hexagonal Zr6FeIn2 intermetallic (P-62m) was studied in r²SCAN, where its principal component of the electric field gradient at the iron site equals 7.47 ×10²¹ V/m², its Fe-site field-gradient asymmetry parameter equals 0.03, its principal component of the electric field gradient at the indium site equals 16.1 ×10²¹ V/m², its In-site field-gradient asymmetry parameter equals 0.00, its magnitude of C_Q(In) equals 301 MHz and its highest NQR transition frequency for In equals 50.2 MHz.

Within r2SCAN+rVV10 shifted to the HSE06 gap, trigonal Sr3P2 (strontium phosphide) (P-3m1) is found to have an ordinary index n_o at 589 nm (E ⊥ c) of 3.53 and a n_c(589 nm) of 3.15.

Within r²SCAN, tetragonal Ge1 Li2 O5 Ti1 (P4/nmm) is found to have a computed electronic band gap of 4.1 eV.

tetragonal BaAcFeO4 (barium actinium iron oxide) (I4mm) was studied in r2SCAN+U, where its hole effective mass m_h* in the (001) plane equals 0.80 m_0 and its c-axis hole mass m_h,c equals 22 m_0.

Within r²SCAN, tetragonal Mg2Ir2In intermetallic (P4/mbm) is found to have a Fermi-level DOS including spin-orbit effects of 0.22 per eV per atom.

tetragonal ordered Mg0.4Cd0.6Se (I-4m2) was studied in r2SCAN+rVV10 and r2SCAN (remark: signs depend on the cell's orientation), where its piezoelectric coefficient e15 equals -0.22 C m⁻² and its piezoelectric coefficient e31 equals -0.25 C m⁻².

cubic GaN(110) on cubic Y2O3(110) was studied in r2SCAN+rVV10, where its interface separation energy equals 1.63 J m⁻², its shortest interatomic distance across the interface equals 1.86 Å and its dipole-induced potential shift at the interface equals 2.18 eV.

Within r²SCAN, tetragonal Sc2Pt4ZnSi3 (scandium platinum zinc silicide) (P-4m2) is found to have a computed electronic band gap of 0.0 eV.

tetragonal Tl2V5O13 (thallium vanadium oxide) (I4mm) was studied in r2SCAN+U, where its splitting between the top valence band and the next same-spin band equals 1.78 eV.

Within r2SCAN with spin–orbit coupling, hole-type charge carriers in triclinic C2H18N8O8P2 (P-1) is found to have a peak relaxation-time-normalized power factor at 300 K of 7.5 ×10¹⁰ W/(m K² s), a peak relaxation-time-normalized power factor at 600 K of 12 ×10¹⁰ W/(m K² s) and a peak relaxation-time-normalized power factor at 900 K of 13 ×10¹⁰ W/(m K² s).

Within r²SCAN, cubic PtAs2 (platinum arsenide) (Pa-3) (at 300 K) is found to have a median mean free path of heat-carrying phonons of 180 nm, a κ-weighted median phonon speed of 2.7 km s⁻¹ and a median phonon scattering time for heat-carrying modes of 58 ps.

monoclinic Ge2 K1 Na1 O5 (P21/c) was studied in r2SCANh, where its net spin moment equals 0.0 Bohr magnetons per atom.